Simulation summary

## MgCdSSe [#25]
PET-OMAD-S (machine-learned potential) results
cell volume: 101.2 Å³
number of formula units Z: 1

## LiMg2Ag [Fm-3m]
r2SCAN meta-GGA results
cell volume (Z = 4): 293.0 Å³

## Ba4Si4C3 [#4]
r2SCAN meta-GGA results
cell volume (22 atoms): 575.1 Å³
volume per atom: 26.14 Å³

## GdZrB4 [#191]
r2SCAN meta-GGA results
cell volume (Z = 1): 67.80 Å³

## Cs4H3F [#139]
r2SCAN+SOC results
cell volume: 490.4 Å³
number of atoms in the cell: 16

## NiSbAs [#9]
HSEsol results
cell volume (Z = 4): 234.5 Å³

## ThAs3N [#11]
r2SCAN+rVV10 results
cell volume (10 atoms): 221.2 Å³

## YNi2C2 [Pm]
r2SCAN meta-GGA results
cell volume: 424.2 Å³
number of formula units Z: 7
volume per atom: 12.12 Å³

## PtCo2NiAl4 [#123]
SevenNet-l3i5 (machine-learned potential) results
cell volume: 99.96 Å³
number of atoms in the cell: 8
volume per atom: 12.50 Å³

## 3C-SiC [#216]
SevenNet-0 (machine-learned potential) results
cell volume (8 atoms): 83.94 Å³

## Si2GeO6 [#5]
GGA-PBEsol results
cell volume (18 atoms): 235.3 Å³

## CdHg2ZnS4 [#40]
SevenNet-0 (machine-learned potential) results
cell volume: 803.0 Å³
number of formula units Z: 4

## Co5Ni3Cu2 [#38]
GGA-PBEsol results
cell volume: 211.6 Å³
number of atoms in the cell: 20

## rock-salt GaN
r2SCAN meta-GGA results
cell volume: 75.34 Å³
number of formula units Z: 4
volume per atom: 9.418 Å³

## Ca4N2Te [#63]
r2SCAN meta-GGA results
cell volume: 595.6 Å³
number of formula units Z: 4

## In3GaP3Sb [#8]
r2SCAN meta-GGA results
cell volume (16 atoms): 422.4 Å³

## InSb
MACE-MPA-0 (machine-learned potential) results
cell volume: 289.0 Å³
number of atoms in the cell: 8
volume per atom: 36.12 Å³

## K2TaNbO6 [#25]
GGA-PBEsol results
cell volume: 127.4 Å³
number of formula units Z: 1

## SnSSe [#160]
DFT-LDA results
cell volume (hexagonal axes, Z = 12): 860.2 Å³
volume per atom: 23.89 Å³

## LaAlZrO5 [P21/c]
r2SCAN meta-GGA results
cell volume: 430.1 Å³
number of formula units Z: 4

## Zn2GeSiN4 [#4]
r2SCAN meta-GGA results
cell volume: 173.1 Å³
number of formula units Z: 2
volume per atom: 10.82 Å³

## Ta2GaB [#8]
HSE06 hybrid DFT results
cell volume (8 atoms): 119.0 Å³

## Ta2CoB2 [#71]
PET-OMat-S (machine-learned potential) results
cell volume: 111.0 Å³
number of atoms in the cell: 10
volume per atom: 11.10 Å³

## Si4GeSn3 [#3]
PET-MAD-S 1.6 (machine-learned potential) results
cell volume: 204.5 Å³
number of formula units Z: 1
volume per atom: 25.57 Å³